Calculated properties

compound & space group & functional & result \\
\hline
Ra3OsO7 & P4/mbm & DFT (r2SCAN) & volume of the unit cell 373.3 Å³; number of atoms in the cell 22; volume per atom 16.97 Å³ \\
Ba2AuSb & Fm-3m & r2SCAN+D4 & cell volume (Z = 4) 557.6 Å³ \\
γ′-TiNi3 & - & HISS & cell volume V 44.67 Å³; number of formula units Z 1 \\
MnFePtCo & P4mm & DFT-PBE & unit cell volume (Z = 1) 53.15 Å³; volume per atom 13.29 Å³ \\
KPbFe2I8 & P1 & r2SCAN+U+rVV10 & unit-cell volume (12 atoms) 503.5 Å³ \\
CaLiBi & P4/nmm & DFT (r2SCAN) & unit cell volume (6 atoms) 159.0 Å³ \\
Gd2Hf2O7 & Fd-3m & DFT (r2SCAN) & volume of the conventional unit cell 1170 Å³; number of formula units Z 8 \\
CsTe & Pbam & DFT-PBEsol & unit cell volume (8 atoms) 340.4 Å³ \\
RaP2O6 & P-31m & PET-MAD-S 1.6 (machine-learned potential) & volume of the unit cell (9 atoms) 110.3 Å³ \\
CaLaIr2Zn & Imm2 & DFT (r2SCAN) & conventional cell volume 210.8 Å³; number of formula units Z 2 \\
K6TiVO7 & Pc & PBE+U & unit cell volume 592.2 Å³; number of atoms in the cell 30 \\
MnFe4Co2 & Fmm2 & MACE-MPA-0 (machine-learned potential) & unit cell volume 323.5 Å³; number of formula units Z 4 \\
Sc5Si3 & P6_3/mcm & DFT (r2SCAN) & conventional cell volume 314.2 Å³; number of atoms in the cell 16 \\
PbO & Pm-3m & DFT (r2SCAN) & volume of the unit cell 32.21 Å³; number of formula units Z 1 \\
Ti2TaN & R-3m & DFT (r2SCAN) & unit-cell volume (hexagonal axes, 12 atoms) 165.2 Å³; volume per atom 13.77 Å³ \\
Pt2OCl2 & I4_1/amd & hybrid DFT (HSE06) & volume of the unit cell (20 atoms) 418.2 Å³ \\